First-principles data

CuIn₃P₂Te₂ (space group P-4m2, tetragonal), absolute temperature 300 K | r²SCAN+rVV10 | κ_lat (a axis): 12 W/(m K) | lattice contribution to the b-axis thermal conductivity: 12 W/(m K) | c-axis phonon thermal conductivity kph: 7.8 W/(m K)
Mn23FeO32 (space group P-1) | hybrid DFT (HSE06) | magnitude of the largest Mn magnetic moment within atomic spheres: 4.06 Bohr magnetons | magnitude of the largest Fe magnetic moment within atomic spheres: 3.98 Bohr magnetons | magnitude of the largest O magnetic moment within atomic spheres: 0.13 Bohr magnetons
hafnium titanium sulfide (HfTiS₄) (space group P2/m, monoclinic), absolute temperature 300 K | r²SCAN+rVV10 | median group velocity of heat-carrying phonons along the direction of highest thermal conductivity: 2.7 km s⁻¹ | median phonon lifetime (heat-carrying modes, κ_max direction): 7.0 ps
Mn-Fe-Ni compound Mn₂FeNi₉ (space group P4/mmm, tetragonal) | DFT (r2SCAN) (remark: metallic, and in good metals electrons carry most of the heat) | B/G ratio: 1.90 | longitudinal sound velocity vL: 6.22 km s⁻¹ | shear-wave speed cs: 3.46 km s⁻¹ | average elastic wave velocity vm: 3.85 km s⁻¹ | T_Debye: 515 K | minimum lattice thermal conductivity: 1.5 W/(m K)
nickel cobalt fluoride (NiCo₂F₆) (space group P4₂/mnm, tetragonal), absolute temperature 600 K | r²SCAN+U | frequency below which phonons contribute 50% of κL: 84 cm-1 | frequency below which phonons contribute 90% of κL: 210 cm-1
rubidium lithium rhodium bromide (Rb₂LiRhBr₆) (space group P-3m1, trigonal) | r²SCAN+rVV10 | mean on-site force constant Φii of Rb: 18 N/m | mean on-site force constant Φii of Li: 27 N/m | mean on-site force constant Φii of Rh: 265 N/m | mean on-site force constant Φii of Br: 69 N/m
La₃Tl₃S₃TeSe₂ (space group Cm, monoclinic), [100], [010] shear strain component = +1.8% | DFT (r2SCAN) (remark: without LO-TO splitting) | highest Γ-point phonon frequency: 223 cm-1
Ti-Pt-Ga compound Ti₆PtGa (space group Pm-3, cubic) | DFT (PBEsol) (remark: without LO-TO splitting) | highest Γ-point phonon frequency: 314 cm-1